We ran the study of adsorption in HSE06+D4 (starting from r²SCAN's structures) on the (101) tetragonal Sc₂Sr₃O₆ surface (I4/mmm) (slab: large) and found that its adsorption energy of CO by HSE06+D4 is -0.97 eV.